Within DFT (r2SCAN), Sr4IrPd (space group C2/c) is found to have a first-neighbor distance r(Sr–Ir) of 3.00 Å and a first-neighbor distance r(Sr–Pd) of 3.20 Å.
Ba5La (space group P2/m) was studied in DFT (r2SCAN), where its first-neighbor distance r(Ba–La) equals 4.04 Å and its shortest Ba–Ba bond length equals 4.23 Å.
Within DFT (r2SCAN), Sr2MgAu4Sn3 (space group P-4m2) is found to have a first-neighbor distance r(Au–Sn) of 2.69 Å, a first-neighbor distance r(Mg–Au) of 2.76 Å and a first-neighbor distance r(Sr–Sn) of 3.52 Å.
Rb2Se5 (space group P212121) was studied in r2SCAN+rVV10, where its shortest Se–Se bond length equals 2.34 Å and its first-neighbor distance r(Rb–Se) equals 3.39 Å.
Ba2LaNbO6 (space group Pn-3) was studied in DFT (r2SCAN), where its first-neighbor distance r(Nb–O) equals 2.00 Å, its first-neighbor distance r(La–O) equals 2.38 Å and its first-neighbor distance r(Ba–O) equals 2.76 Å.
Within DFT (r2SCAN), La3Ga5 (space group Cmcm) is found to have a shortest Ga–Ga bond length of 2.60 Å and a first-neighbor distance r(La–Ga) of 3.17 Å.
Within DFT (r2SCAN), SrNi2Al (space group P63/mmc) is found to have a first-neighbor distance r(Ni–Al) of 2.42 Å and a first-neighbor distance r(Sr–Ni) of 2.95 Å.
Within DFT (r2SCAN), Zr3Cu2Zn3 (space group P-62m) is found to have a first-neighbor distance r(Cu–Zn) of 2.60 Å and a first-neighbor distance r(Zr–Cu) of 2.72 Å.
Within DFT (r2SCAN), LiC4PN4F2 (space group Pbcm) is found to have a first-neighbor distance r(C–N) of 1.15 Å, a first-neighbor distance r(P–F) of 1.60 Å and a first-neighbor distance r(Li–N) of 2.03 Å.
Within DFT (r2SCAN), Ta2Mo3 (space group I4/mmm) is found to have a shortest Mo–Mo bond length of 2.71 Å and a first-neighbor distance r(Ta–Mo) of 2.77 Å.
Mg2Pt3Ga5 (space group Cmc21) was studied in DFT (r2SCAN), where its first-neighbor distance r(Pt–Ga) equals 2.51 Å and its first-neighbor distance r(Mg–Pt) equals 2.66 Å.
NaAgBiCl6 (space group C2/c) was studied in r2SCAN+rVV10, where its first-neighbor distance r(Ag–Cl) equals 2.44 Å, its first-neighbor distance r(Bi–Cl) equals 2.65 Å and its first-neighbor distance r(Na–Cl) equals 2.73 Å.
Cs6Cd2O5 (space group Cm) was studied in r2SCAN+rVV10, where its first-neighbor distance r(Cd–O) equals 2.08 Å and its first-neighbor distance r(Cs–O) equals 2.79 Å.
Within r2SCAN+rVV10, ordered Sr4As0.5P2.5 (space group I-4) is found to have a first-neighbor distance r(Sr–P) of 3.05 Å and a first-neighbor distance r(Sr–As) of 3.11 Å.
Pd3SnO6 (space group Cmmm) was studied in DFT (r2SCAN), where its first-neighbor distance r(Pd–O) equals 1.97 Å and its first-neighbor distance r(Sn–O) equals 2.15 Å.
Within DFT (r2SCAN), Ta2RuRh (space group C2/m) is found to have a first-neighbor distance r(Ta–Rh) of 2.67 Å and a first-neighbor distance r(Ta–Ru) of 2.67 Å.
Within DFT (r2SCAN), TlZnPO4 (space group P21) is found to have a first-neighbor distance r(P–O) of 1.54 Å, a first-neighbor distance r(Zn–O) of 1.93 Å and a first-neighbor distance r(Tl–O) of 2.75 Å.
Within DFT (r2SCAN), LuScCoSi2 (space group C2/m) is found to have a first-neighbor distance r(Co–Si) of 2.28 Å, a first-neighbor distance r(Sc–Si) of 2.74 Å and a first-neighbor distance r(Lu–Si) of 2.78 Å.
Nb2Zn3Al3 (space group Pmmm) was studied in DFT (r2SCAN), where its first-neighbor distance r(Nb–Al) equals 2.75 Å, its shortest Zn–Zn bond length equals 2.75 Å and its first-neighbor distance r(Zn–Al) equals 2.77 Å.
MnFe3 (space group P63/mmc) was studied in DFT (r2SCAN), where its shortest Fe–Fe bond length equals 2.46 Å and its first-neighbor distance r(Mn–Fe) equals 2.59 Å.
Within r2SCAN+rVV10, YbMg2Bi2 (space group P-3m1) is found to have a first-neighbor distance r(Mg–Bi) of 2.90 Å and a first-neighbor distance r(Yb–Bi) of 3.27 Å.
Mg14SiBi (space group Amm2) was studied in DFT (r2SCAN), where its first-neighbor distance r(Mg–Si) equals 3.03 Å, its shortest Mg–Mg bond length equals 3.10 Å and its first-neighbor distance r(Mg–Bi) equals 3.12 Å.
Within DFT (r2SCAN), MgCuZn11 (space group C2/m) is found to have a first-neighbor distance r(Cu–Zn) of 2.51 Å, a shortest Zn–Zn bond length of 2.52 Å and a first-neighbor distance r(Mg–Zn) of 3.04 Å.
Within DFT (r2SCAN), La3B2N3 (space group P2/m) is found to have a first-neighbor distance r(B–N) of 1.42 Å and a first-neighbor distance r(La–N) of 2.50 Å.
Within r2SCAN+rVV10, RbUSe2F (space group P21/m) is found to have a first-neighbor distance r(U–F) of 2.10 Å, a first-neighbor distance r(Rb–F) of 2.75 Å and a first-neighbor distance r(U–Se) of 2.80 Å.
Within DFT (r2SCAN), YAu3Zn9 (space group C2/m) is found to have a shortest Zn–Zn bond length of 2.54 Å, a first-neighbor distance r(Au–Zn) of 2.62 Å and a first-neighbor distance r(Y–Zn) of 3.16 Å.
Within DFT (r2SCAN), SrPtGa (space group P63/mmc) is found to have a first-neighbor distance r(Pt–Ga) of 2.50 Å and a first-neighbor distance r(Sr–Pt) of 3.35 Å.
Mg5TiRh6 (space group Cmmm) was studied in DFT (r2SCAN), where its first-neighbor distance r(Ti–Rh) equals 2.60 Å and its first-neighbor distance r(Mg–Rh) equals 2.64 Å.
Within DFT (r2SCAN), CaScZn17 (space group R3m) is found to have a shortest Zn–Zn bond length of 2.51 Å, a first-neighbor distance r(Sc–Zn) of 2.98 Å and a first-neighbor distance r(Ca–Zn) of 3.11 Å.
Within DFT (r2SCAN), Sc2Hf3Zr (space group C2/c) is found to have a shortest Hf–Hf bond length of 3.12 Å, a first-neighbor distance r(Hf–Zr) of 3.12 Å and a first-neighbor distance r(Sc–Hf) of 3.16 Å.
Within DFT (r2SCAN), RhIr3ZnB3 (space group Pmmm) is found to have a first-neighbor distance r(Ir–B) of 2.11 Å, a first-neighbor distance r(Rh–B) of 2.20 Å, a first-neighbor distance r(Rh–Zn) of 2.71 Å and a first-neighbor distance r(Ir–Zn) of 2.79 Å.
Within DFT (r2SCAN), Pa2CoC2 (space group I4/mmm) is found to have a first-neighbor distance r(Co–C) of 2.00 Å and a first-neighbor distance r(Pa–C) of 2.33 Å.